TaAlSr₂O₆ (No. 123), input structure: variant 2 in space group P4/mmm | r2SCAN | formation enthalpy -3.35 eV per atom
Ba₃PoSe₂ (No. 164) | r2SCAN+rVV10 | m*_DOS (electrons) 1.0 m_0 | effective density of states for electrons at room temperature 2.5e+19 cm^-3 | gap to the next-higher conduction band 1.27 eV | hole effective mass m_h* 1.0 m_0 | m_dh* 1.7 m_0 | effective DOS N_v (T = 300 K) 5.6e+19 cm^-3
BaCaSn (P4/nmm) | r2SCAN | phonon contribution to the Helmholtz free energy (T = 50 K) 18 meV/atom | phonon contribution to the Helmholtz free energy (T = 100 K) 10 meV/atom | phonon contribution to the Helmholtz free energy (T = 200 K) -20 meV/atom | phonon contribution to the Helmholtz free energy (T = 298 K) -63 meV/atom | phonon contribution to the Helmholtz free energy (T = 600 K) -236 meV/atom | phonon contribution to the Helmholtz free energy (T = 1000 K) -526 meV/atom
AuAgSe₄ (No. 13) | r2SCAN | volume 24.0 A^3/atom
Zr6PtGa (Pm-3) | r2SCAN | electric field gradient (EFG) V_zz at zirconium nuclei 13.1 ×10²¹ V/m² | zirconium electric field gradient (EFG) asymmetry parameter 0.55 | magnitude of C_Q(Zr) 55.8 MHz | maximum zirconium nuclear quadrupole resonance (NQR) frequency 15.9 MHz | electric field gradient (EFG) V_zz at platinum nuclei 0.00 ×10²¹ V/m² | electric field gradient (EFG) V_zz at gallium nuclei 0.00 ×10²¹ V/m²
EuPtGe (P213) | r2SCAN | closest Pt–Ge contact distance 2.39 Å | closest Eu–Pt contact distance 3.25 Å
MgZrRhCu (F-43m) | r2SCAN | ħω_p (intraband, unscreened) 5.16 eV | ħω of the lowest plasmon 13.08 eV | solar absorptance of an opaque sample 42 % | daylight transmission at 10 nm thickness 34 % | mean interband ε″ (800–2500 nm) 28
rhombohedral BiFeO3 (R3c), -0.5% uniaxial strain along [0001] | r2SCAN | lowest Γ-point phonon frequency excluding acoustic modes (imaginary reported as negative) 81.87 cm^-1
Sc₅Ge₄Se₁₄ (No. 12) | r2SCAN+rVV10 | crystal density 4.70 g/cm3 | E_hull (compound itself excluded from the hull) 59 meV/atom | cohesive energy E_c 4.41 eV per atom | DOS at the Fermi level 0.45 per eV per atom
Al₂SrTe₄ (No. 97) | PBEsol | formation enthalpy -0.80 eV per atom
ZnSr₂SbN (No. 11) | r2SCAN with spin–orbit coupling (remark: The undoped crystal's own electrons and holes change the coefficient by 10 μV/K or more up to 10¹⁹ per cm³ at 900 K, and the second set's often at heavier doping and lower temperature too. Those values hang on the gap, and on giving electrons and holes the same relaxation time. r2SCAN usually makes a gap too narrow. HSE06 gives these bands a gap of 1.00 eV) | undoped thermopower S at 600 K with relaxation time inversely proportional to the DOS 567 μV K⁻¹ | undoped thermopower S at 900 K with relaxation time inversely proportional to the DOS 391 μV K⁻¹
chalcopyrite GaCuSe₂ (No. 122), -0.5% biaxial strain parallel to (100) | r2SCAN+D4 | calculated E_gap 0.64 eV; vs expt.: unstrained GaCuSe2 (chalcopyrite, I-42d): band gap 1.68 eV (300 K)